When YbCoO2H2Cl2 (Pm, no. 6) is calculated with HSE06 hybrid DFT, the calculated energy gap for one spin direction is 3.15 eV. When Ru2SrKO8 (C2/m, no. 12) is calculated with HSE06 hybrid DFT, the calculated energy gap for one spin direction is 3.89 eV. We ran HSE06 hybrid DFT on CrAg3S4 (I-42m, no. 121) and found that its calculated energy gap for one spin direction is 2.65 eV. We ran HSE06 hybrid DFT on FeCo3Ca2Sr2O12 (Pm, no. 6) and found that its calculated energy gap for one spin direction is 1.54 eV. We ran HSE06 hybrid DFT on InMnAg2Se4 (I-4, no. 82) and found that its calculated energy gap for one spin direction is 2.30 eV. We ran HSE06 hybrid DFT on FeSr2O3S (P4/nmm, no. 129) and found that its calculated energy gap for one spin direction is 1.80 eV. We ran HSE06 hybrid DFT on NpMn2Li3S6 (C2/m, no. 12) and found that its calculated energy gap for one spin direction is 3.35 eV. When CeNa3Cs4F12 (Im-3m, no. 229) is calculated with HSE06 hybrid DFT, the calculated energy gap for one spin direction is 3.78 eV. When Eu3SbO6 (R-3, no. 148) is calculated with HSE06 hybrid DFT, the calculated energy gap for one spin direction is 4.97 eV. When IrRhInO6 (P-31c, no. 163) is calculated with HSE06 hybrid DFT, the calculated energy gap for one spin direction is 3.19 eV. When YbNbB2O6 (R-3, no. 148) is calculated with HSE06 hybrid DFT, the calculated energy gap for one spin direction is 5.95 eV.